DFT results

BaSnO3/BaZrO3 on SrHfO3(001) by a dielectric-dependent hybrid with spin–orbit coupling → hole barrier from the first layer into the second layer -0.121 eV, calculated energy gap of the first layer 3.259 eV, calculated energy gap of the second layer 5.305 eV
Ca<sub>2</sub>Ga<sub>3</sub>Si (Cm, monoclinic) by LDA → calculated band gap E<sub>g</sub> 0.00 eV
RaPbDyTaO<sub>6</sub> (P2<sub>1</sub>/c, monoclinic) by r2SCAN → formation energy from the elements -3.01 eV per atom
ScAsSSe<sub>3</sub> (P1, triclinic) by TM → formation energy from the elements -0.64 eV per atom
Ti<sub>2</sub>VNi<sub>9</sub> (P4/mmm, tetragonal) by r2SCAN with spin–orbit coupling → magnetic anisotropy energy density -0.021 MJ/m³, magneto-crystalline anisotropy energy E<sub>MCA</sub> -0.018 meV per magnetic atom, spin part of the magnetisation 0.11 T
Sr2ZnWO6 (Fm-3m), holes by r2SCAN with spin–orbit coupling → Seebeck coefficient at 900 K and a carrier concentration of 1e+18 cm⁻³ 812 μV K⁻¹, Seebeck coefficient at 900 K and a carrier concentration of 1e+19 cm⁻³ 613 μV K⁻¹, Seebeck coefficient at 900 K and a carrier concentration of 1e+20 cm⁻³ 415 μV K⁻¹, Seebeck coefficient at 900 K and a carrier concentration of 1e+21 cm⁻³ 219 μV K⁻¹
Li2Cd(CO3)2 (R-3) by r2SCAN+rVV10 → effective mass of electrons 0.64 mₑ
Cs<sub>2</sub>AcPuO<sub>6</sub> (Fm-3m, cubic) by r2SCAN → formation energy from the elements -2.67 eV per atom
HoVO<sub>4</sub> (P2<sub>1</sub>/c, monoclinic) by r2SCAN → shear elastic modulus 50 GPa, E 132 GPa
InGaSe3 (Cc) by r2SCAN → cell volume per atom 27.5 Å^3/atom
BaCu<sub>2</sub>SnSe<sub>3</sub>S (P1, triclinic) by r2SCAN+rVV10 → cell volume per atom 25.7 Å^3/atom
YCuS2 (Pnma), (100) surface, ending in CuS over Y, from the bulk band edges by r2SCAN → conduction band minimum below the vacuum level 4.23 eV
Hf2(CN2)N2 (P-3m1) by r2SCAN → formation energy from the elements -1.31 eV per atom
MgCdCu4O6 (Pmm2) by PBEsol+DMFT → largest long-lived d-shell local moment in the paramagnetic state 0.840 μ_B, largest instantaneous d-electron local moment 0.938 μ_B
Pd2SeS3 (Pc), sheet, 2 layers by r2SCAN+rVV10 → energy of cleavage 0.48 J/m2
LaNb<sub>6</sub>Sn<sub>6</sub> (Immm, orthorhombic) by r2SCAN → R at λ = 450 nm 45 %, R at λ = 550 nm 47 %, R at λ = 633 nm 51 %, R at λ = 650 nm 52 %